Simulation summary

chalcopyrite GaAlAs$_2$ | LDA | unit-cell volume 359.4 Å³ | number of formula units Z 4 | volume per atom 22.46 Å³
Pt2ZnGa3 [P-4m2] | r²SCAN | unit cell volume 104.0 Å³ | number of formula units Z 1
FePd$_2$Pt [Fmmm, no. 69] | HSE | unit-cell volume 233.5 Å³ | number of formula units Z 4
LaGaWO$_6$ [P6$_3$/m, no. 176] | r²SCAN | conventional cell volume 236.2 Å³ | number of formula units Z 2